Computed values

## Ca<sub>3</sub>SbN in #221, gap: HSE06, wavelength: 589, thickness: 500
r2SCAN with independent particles and HSE06's gap, at long wavelengths results
n(0) (IPA): 2.85
long-wavelength birefringence in the independent-particle approximation: 0.000